* Sm2Pt3Ga5 in Ibam: r²SCAN spread of SC gap Δ(k) over the FS, r2SCAN 77 %, r2SCAN superconducting coherence length in the clean limit 177 nm, London magnetic penetration depth of the defect-free crystal from r2SCAN 96 nm, λ × mean-squared phonon energy 95.3 meV², α²F-weighted log-average phonon energy from r2SCAN 9.3 meV
* Zr2TaC3 in C2/m: r²SCAN spread of SC gap Δ(k) over the FS, r2SCAN 15 %, r2SCAN superconducting coherence length in the clean limit 381 nm, London magnetic penetration depth of the defect-free crystal from r2SCAN 44 nm, r2SCAN product λ⟨ω²⟩ of EPC constant and mean square phonon frequency 1111 meV², α²F-weighted log-average phonon energy from r2SCAN 33.3 meV